Calculated properties

silver phosphide (Ag3P11) [Cm]; DFT-r2SCAN (remark: signs depend on the cell's orientation); second-order non-linear optical coefficient d32: -38.8 pm/V; second-order non-linear optical coefficient d33: 33.8 pm/V; second-order non-linear optical coefficient d11: 12.5 pm/V; second-order non-linear optical coefficient d12: 9.55 pm/V; second-order non-linear optical coefficient d13: 4.32 pm/V; second-order non-linear optical coefficient d31: -3.69 pm/V